Computed values

| Formula | Symmetry | Case | Theory | Remark | Total magnetic moment per atom [μB per atom] |
|---|---|---|---|---|---|
| Os₄Cu₃O₁₂ | P2/m, No. 10 | - | r²SCAN+U | - | 0.07 |
| La2FeCo2 | Immm | - | DFT (r2SCAN) | - | 0.00 |
| Pt₄Cu₃CaO₁₂ | Im3̄, No. 204 | - | DFT (r2SCAN) | - | 0.00 |
| Zn₃Y₂N₄ | P2₁/m, No. 11 | - | DFT (r2SCAN) | - | 0.00 |
| Cs2NaTiCl6 | - | (110) film, about 11 Å thick, with F for the outermost Cl | hybrid DFT (HSE06) | - | 0.10 |
| Pd₅V | Cmmm, No. 65 | - | DFT (r2SCAN) | - | 0.00 |
| PdFe₃C | Pm3̄m, No. 221 | - | N12 | - | 1.21 |
| Be₁₃Pu | Fm3̄c, No. 226 | - | DFT (r2SCAN) | - | 0.00 |
| ZnAu₆Mn | C2/m, No. 12 | - | DFT (LDA) | - | 0.50 |
| VTaB₄ | Immm, No. 71 | - | DFT (r2SCAN) | - | 0.00 |
| Sn₃Nb₄Ti₄ | I4/mmm, No. 139 | - | DFT (r2SCAN) | - | 0.00 |
| NaGa2I8 | C2/m | - | r²SCAN+rVV10 | - | 0.06 |
| TiNpCaO₆ | P3̄1c, No. 163 | - | DFT (r2SCAN) | - | 0.11 |
| Na2CoP2O7 | P42/mnm | - | r²SCAN+U | - | 0.00 |
| Sr5Cr3F19 | P1 | - | r²SCAN+U | - | 0.33 |
| Sr3MgGeP4 | P21/c | - | DFT (r2SCAN) | - | 0.00 |
| MoS2 | P63/mmc | - | HSE06+D3 | - | 0.00 |
| SrNaKTeI₂ | Ibam, No. 72 | - | r²SCAN+rVV10 | - | 0.00 |
| AgPt₄Tb | Cmmm, No. 65 | - | DFT (r2SCAN) | 4f moments left out | 0.00 |
| HfV6Rh | P4/mmm | - | DFT (r2SCAN) | the magnetic order is undecided | 0.23 |
| Ni₄CaO₈ | R3̄m, No. 166 | - | DFT (r2SCAN) | - | 0.00 |
| RhFeF₅ | C2/c, No. 15 | - | PBE+U | - | 0.00 |
| Bi₂Ca | Cmmm, No. 65 | - | r²SCAN+rVV10 | - | 0.00 |
| NdTe | - | film, in (001) orientation,, roughly 10 Å in thickness, outermost Nd sites occupied by La | DFT-PBEsol | - | 0.63 |